First-principles data

compound & space group & functional & result \\
\hline
metanatrolite (Al2Na2O10Si3) & C2, no. 5 & DFT-r2SCAN & 44 component of the elastic stiffness tensor in Voigt notation 35.0 GPa; 55 component of the elastic stiffness tensor in Voigt notation 41.6 GPa; 66 component of the elastic stiffness tensor in Voigt notation 32.7 GPa; 15 component of the elastic stiffness tensor in Voigt notation -3.1 GPa; 25 component of the elastic stiffness tensor in Voigt notation 2.8 GPa; 35 component of the elastic stiffness tensor in Voigt notation 1.7 GPa \\
P4Pd2Sr3 & C2/m, no. 12 & DFT-r2SCAN & 44 component of the elastic stiffness tensor in Voigt notation 40.7 GPa; 55 component of the elastic stiffness tensor in Voigt notation 55.9 GPa; 66 component of the elastic stiffness tensor in Voigt notation 38.8 GPa; 15 component of the elastic stiffness tensor in Voigt notation -10.4 GPa; 25 component of the elastic stiffness tensor in Voigt notation -8.1 GPa; 35 component of the elastic stiffness tensor in Voigt notation -18.7 GPa \\
C6H10N8S2 & C2/c, no. 15 & r2SCAN+rVV10 & 46 component of the elastic stiffness tensor in Voigt notation 6.8 GPa \\
Y3Sc5 & Pmm2 & DFT-r2SCAN & 44 component of the elastic stiffness tensor in Voigt notation 30.2 GPa; 55 component of the elastic stiffness tensor in Voigt notation 29.4 GPa; 66 component of the elastic stiffness tensor in Voigt notation 30.2 GPa \\
YSc2Sb3 & I4/mmm & r2SCAN+rVV10 & 11 component of the elastic stiffness tensor in Voigt notation 120 GPa; 12 component of the elastic stiffness tensor in Voigt notation 63.8 GPa; 13 component of the elastic stiffness tensor in Voigt notation 22.4 GPa; 33 component of the elastic stiffness tensor in Voigt notation 165 GPa; 44 component of the elastic stiffness tensor in Voigt notation 27.7 GPa; 66 component of the elastic stiffness tensor in Voigt notation 70.5 GPa \\
Al3Ni12Si & P4/mmm, no. 123 & DFT-r2SCAN & 11 component of the elastic stiffness tensor in Voigt notation 290 GPa; 12 component of the elastic stiffness tensor in Voigt notation 172 GPa; 13 component of the elastic stiffness tensor in Voigt notation 170 GPa; 33 component of the elastic stiffness tensor in Voigt notation 291 GPa; 44 component of the elastic stiffness tensor in Voigt notation 152 GPa; 66 component of the elastic stiffness tensor in Voigt notation 151 GPa \\
Ho2O3 & C2/m & DFT-r2SCAN & 44 component of the elastic stiffness tensor in Voigt notation 43.7 GPa; 55 component of the elastic stiffness tensor in Voigt notation 82.4 GPa; 66 component of the elastic stiffness tensor in Voigt notation 104 GPa; 15 component of the elastic stiffness tensor in Voigt notation 19.5 GPa; 25 component of the elastic stiffness tensor in Voigt notation 19.2 GPa; 35 component of the elastic stiffness tensor in Voigt notation -5.7 GPa \\
RhSr2 & Fm-3m, no. 225 & DFT-r2SCAN & 11 component of the elastic stiffness tensor in Voigt notation 81.2 GPa; 12 component of the elastic stiffness tensor in Voigt notation 9.7 GPa; 44 component of the elastic stiffness tensor in Voigt notation 4.7 GPa \\